Task: estimate the MACE-MPA-0 (machine-learned potential) result for Pb3SnGe4Si4 (Cm).
Answer: cell volume (24 atoms) 651.3 Å³

Q: What does r2SCAN give for Y3ScH4 (yttrium scandium hydride) (Fm-3m)?
A: The cell volume (64 atoms) is 1034 Å³.

Task: estimate the PBEsol result for Cd3SnTe4 (cadmium tin telluride) (Pm-3m).
Answer: cell volume 223.0 Å³ and number of formula units Z 1

Task: estimate the PBEsol result for Pt10PbSnSi2 (Pmmm).
Answer: cell volume 223.6 Å³ and number of atoms in the cell 14

Task: estimate the r2SCAN result for Cs4NaPbNS3 (P1).
Answer: cell volume (30 atoms) 1116 Å³

Task: estimate the MACE-MPA-0 (machine-learned potential) result for RbLaPb2O6 (P4/mmm).
Answer: cell volume 157.4 Å³ and number of atoms in the cell 10

Task: estimate the r2SCAN result for Ca10CO27P6 (P1).
Answer: cell volume (Z = 1) 542.5 Å³ and volume per atom 12.33 Å³

Q: What does PET-OMat-S (machine-learned potential) give for K (Fm-3m)?
A: The cell volume (4 atoms) is 294.4 Å³.